vdW-DF-cx gives the (010) surface of NaAuSe2 (P21/c) (4.2 Å film) a VBM depth below vacuum of 4.62 eV.
r²SCAN+U predicts that the NiSn(BO3)2(10-14) surface (No. 148) has a VBM depth below vacuum of 7.04 eV.
HSE12 gives the Ga4NP2As(010) surface (No. 8) (3.7 Å thick film) a VBM depth below vacuum of 6.37 eV.
r2SCAN gives the CaPdTeO6(0001) surface (No. 163) (terminated by a half layer of Ca over 3 O, from the bulk band edges) a VBM depth below vacuum of 5.01 eV.